At the PBEsol level, Rb5LiSbAs [R3m] (with the lattice vectors of K5LiSbAs) shows a hole mass (harmonic mean over directions) of 1.079 m_e.

According to r2SCAN+rVV10, Tl3SeCl [C2/m] has a formation energy of -0.7 eV per atom.

According to r²SCAN, LaPdAl2 [Cmcm] has a formation energy of -0.8 eV per atom.

According to GW (G0W0@HSE06), In2GaAlSb4 [Pm] has a calculated band gap of 0.6 eV.

According to r²SCAN, La2Ag2Al3 [Cmcm] has a volume of 24 Å³ per atom.

At the PBEsol level, CdAs2 [P43212] shows a lowest optical phonon at the zone centre (negative if imaginary) of 26.90 cm⁻¹.

According to r2SCAN+rVV10 shifted to the HSE06 gap, Sr3As14 [P2_1/c] has a refractive index at 589 nm (at 20° from c) of 4.25, a refractive index at 589 nm (along b) of 4.36 and a refractive index at 589 nm (at 54° from a) of 4.60.

At the r²SCAN level, a dilute Sn solute in A15 Nb3Al [Pm-3n] (remark: it replaces Al) shows a heat of solution at saturation of -0.17 eV and a change of volume of 5.4 Å³ per solute atom.

At the PBEsol+D3 level, wurtzite indium phosphide [P6_3mc] (+1% uniaxial strain parallel to [1-100]) shows an energy relative to the unstrained cell of 0.671 meV/atom and a uniaxial stress, positive in tension of 0.852 GPa.

According to r²SCAN, SrCa2B18 [P4/mmm] has a bulk modulus of 155 GPa.

At the r2SCAN+rVV10 level, TiN(100) (Fm-3m) with a RhSi(100) (P2_13) overlayer, lattice match 2 shows a work of separation of 1.64 J/m², a shortest distance across of 1.92 Å and a contact potential of 1.81 eV.

At the r²SCAN level, InAlTeO6 [P-31c] shows a vibrational free energy (50 K) of 80 meV/atom, a vibrational free energy (100 K) of 79 meV/atom, a vibrational free energy (200 K) of 73 meV/atom, a vibrational free energy (298 K) of 60 meV/atom, a vibrational free energy (600 K) of -11 meV/atom and a vibrational free energy (1000 K) of -160 meV/atom.

According to self-consistent phonons (a learned potential corrected by r2SCAN+rVV10, on DFT's structure as the potential relaxed it when warm), K5(O2)Br3 [P4/mbm] (temperature: 300) has a temperature from which it is stable by SCPH in a potential corrected to r2SCAN of 0.0 K and an anharmonicity σ, without zero-point motion, at 300 K by SCPH in a potential corrected to r2SCAN of 0.33.

According to r2SCAN+rVV10, glassy 69.5Ta2O5-16.9ZrO2-13.6SiO2 (mol%) (remark: a learned potential made the glass) has a density of 6.86 g/cm³.

According to r2SCAN+rVV10, 1T-VSe2 [P-3m1] has a net magnetic moment of 0.4 μB per atom.

At the r²SCAN level, CaMgAg2Al2 [P-3m1] shows a calculated band gap of 0.0 eV.